| formula | space group | case | theory | remark | result |
|---|---|---|---|---|---|
| FeMg2O6Te | P1 | evaluated at temperature T = 300 K | r²SCAN+U | - | lattice thermal conductivity 7.8 W/(m K); isotopically pure lattice thermal conductivity 7.9 W/(m K); lattice thermal conductivity in 100 nm grains 5.1 W/(m K); lattice thermal diffusivity 2.8 mm²/s; isochoric heat capacity 2.84 MJ/(m³ K); heat capacity weighted anharmonic linewidth percent of frequency 1.5 |
| C5H10N3O4P | P-1 | - | r²SCAN+rVV10 | - | formation energy -0.66 eV/atom |
| SrGaSi | P-6m2 | - | DFT (r2SCAN) | - | phonon-limited resistivity at 300 K 210.0 μΩ cm |
| amorphous SiO2/HfO2 with a mixed-oxide dipole layer (75% W, 25% Gd) | - | - | DFT (r2SCAN) | a learned potential made the glass | threshold shift -0.149 V; added thickness 3.98 Å; energy per cation from its crystalline oxide -0.094 eV |
| Ba3OSb2(1 1 0) slab | Pbam | terminated by Ba over O | r²SCAN+rVV10 | - | surface energy 0.74 J/m2 |
| AlCu | Pm-3m | - | DFT (r2SCAN) | - | interband ε2 (3 eV) 10; interband ε2 (5 eV) 5.0 |
| Ba2F2HgTe2 | P-4m2 | - | r²SCAN+rVV10 | - | mean Bader charge (Ba) 1.57 e; mean Bader charge (Hg) 0.11 e; mean Bader charge (Te) -0.76 e; mean Bader charge (F) -0.86 e |
| InSbBr4 | C2/c | - | r²SCAN+rVV10 | - | energy above hull 156 meV/atom; cohesive energy 2.56 eV/atom; density 4.58 g/cm³; formation energy with spin-orbit coupling -0.654 eV/atom |
| P2W | Cmc21 | neutral missing W atom, μ_W at the W-rich limit | DFT (r2SCAN) | - | unrelaxed formation energy 3.50 eV; change of net moment 0.0 μB |
| AgInSe3Zn | Cm | - | HSE06+SOC | - | undoped carriers of each sign (600 K) 2.5e+15 per cm³; undoped carriers of each sign (900 K) 9.5e+16 per cm³ |
| SrNi5Sn2 | Immm | - | DFT (r2SCAN) | - | electrons per atom (filled shells, Ni 3d) 9.0; band centre from the Fermi level (filled shells, Ni 3d) -1.64 eV; electrons per atom (filled shells, Sn 5s) 1.6; band centre from the Fermi level (filled shells, Sn 5s) -7.83 eV; electrons per atom (filled shells, Sn 5p) 3.1; band centre from the Fermi level (filled shells, Sn 5p) -3.24 eV |
| ordered KInS1.5Te0.5 | C2 | (010) plane strained biaxially by +2% | HSEsol | - | theoretical smallest direct gap 2.641 eV |